| compound | symmetry | functional | result |
|---|---|---|---|
| Ag5BiF8 | I-4 | r²SCAN | ordinary refractive index 1.946; refractive index for light polarized along the c axis 1.977 |
| ordered Mg<sub>0.5</sub>Zn<sub>0.5</sub>Se | P-4m2 | r2SCAN and r2SCAN+rVV10 | ordinary refractive index 2.293; refractive index for light polarized along the c axis 2.262 |
| MgHg2CdS4 | I-42m | r²SCAN | ordinary refractive index 2.513; refractive index for light polarized along the c axis 2.464 |
| Ag<sub>2</sub>MgSiSe<sub>4</sub> | I-42m | r2SCAN and r2SCAN+rVV10 | ordinary refractive index 2.454; refractive index for light polarized along the c axis 2.595 |
| beta-CaB<sub>4</sub>O<sub>7</sub> | - | r²SCAN | refractive index for polarisation parallel to the a-axis 1.736; refractive index n<sub>b</sub> (E ∥ b) 1.739; refractive index for light polarized along the c axis 1.742 |
| AgInSnTe<sub>4</sub> | I-4 | r2SCAN and r2SCAN+rVV10 | ordinary refractive index 3.247; refractive index for light polarized along the c axis 3.276 |
| ZrW<sub>2</sub>O<sub>8</sub> | Pmn2<sub>1</sub> | r²SCAN | refractive index for polarisation parallel to the a-axis 1.838; refractive index n<sub>b</sub> (E ∥ b) 1.798; refractive index for light polarized along the c axis 1.821 |
| Sm<sub>3</sub>GaO<sub>6</sub> | Cmc2<sub>1</sub> | r²SCAN | refractive index for polarisation parallel to the a-axis 1.984; refractive index n<sub>b</sub> (E ∥ b) 1.978; refractive index for light polarized along the c axis 2.012 |